Calculated properties

[HSE06 hybrid DFT] CuOsF₆ (R-3): calculated band gap = 0.46 eV
[r2SCAN+rVV10] La2CoZnBi (P4/mmm): calculated band gap = 0.00 eV
[DFT-LDA] NiAlGe (F-43m): calculated band gap = 0.00 eV
[HSE06 hybrid DFT] Ba₂AuO₃ (Immm): calculated band gap = 0.00 eV